We ran DFT (PBEsol) on rhombohedral Al$_4$C$_3$ in R$\bar{3}$m (pressurized to 20 GPa) and found that its volume change is -9.493 %.

When tetragonal CdAs$_2$ in I4$_1$22 (pressurized to 0.5 GPa) is calculated with DFT (PBEsol), the volume change is -1.095 %.